DFT results

## GeAs2 in Pbam
r2SCAN with spin–orbit coupling results
remark: The undoped crystal's own electrons and holes change the coefficient by 10 μV/K or more up to 10¹⁸ per cm³ at 900 K, and the second set's often at heavier doping and lower temperature too. Those values hang on the gap, and on giving electrons and holes the same relaxation time. r2SCAN usually makes a gap too narrow. HSE06 gives these bands a gap of 1.24 eV
intrinsic Seebeck coefficient along the a axis at 600 K: 92 μV K⁻¹
intrinsic Seebeck coefficient along the a axis at 900 K: 70 μV K⁻¹
undoped b-axis Seebeck coefficient at 600 K: -416 μV K⁻¹
undoped b-axis Seebeck coefficient at 900 K: -281 μV K⁻¹
intrinsic Seebeck coefficient along the c axis at 600 K: -652 μV K⁻¹
intrinsic Seebeck coefficient along the c axis at 900 K: -437 μV K⁻¹

## Ba2Bi2O5 in P21/c
DD-RSH-CAM with spin-orbit coupling results
theoretical VBM–CBM gap: 3.4 eV

## Li2CuNiF6 in P21/c
r2SCAN+U results
total magnetic moment per atom: 0.0 μB/atom

## KUAu2Sb2 in P-3m1
r2SCAN+rVV10 results
nearest-neighbour Au–Sb distance: 2.72 Å
nearest-neighbour U–Au distance: 3.14 Å
nearest-neighbour K–Sb distance: 3.60 Å

## HfNbMo6 in P4/mmm
r2SCAN results
mean atomic volume: 16 Å^3/atom

## C4H16B2N2 in P-1
r2SCAN+rVV10 results
single-crystal elastic constant C11: 19.0 GPa
single-crystal elastic constant C12: 4.7 GPa
single-crystal elastic constant C13: 4.1 GPa
single-crystal elastic constant C22: 16.2 GPa
single-crystal elastic constant C23: 5.2 GPa
single-crystal elastic constant C33: 26.5 GPa

## Zr2Pt2GeSn in R3m
PBEsol results
electron effective mass: 0.95 m_0

## TiVCr in Imma
r2SCAN results
bare conduction-electron plasma energy E_p: 3.94 eV
lowest principal unscreened plasma frequency: 3.58 eV
first (lowest) plasmon energy: 10.67 eV
LSPR quality factor −ε′/ε″ (λ = 633 nm): 0.07
solar absorptance α_s (opaque): 37 %
light transmittance τ_v of a 10 nm layer: 13 %